At the r2SCAN + spin-orbit coupling level, intermetallic YNb2Pd9 [P4/mmm, #123] shows a spin-only magnetisation of 0.07 T.
At the r2SCAN + spin-orbit coupling level, Cr3Mn [P4/mmm] shows a spin-only magnetisation of 0.19 T.
According to r2SCAN + spin-orbit coupling, Mn2Co2Ni2InAl [P-4m2, #115] has a spin-only magnetisation of 1.17 T.
At the r2SCAN + spin-orbit coupling level, intermetallic WFeCo2 [P4/mmm, #123] shows a spin-only magnetisation of 0.49 T.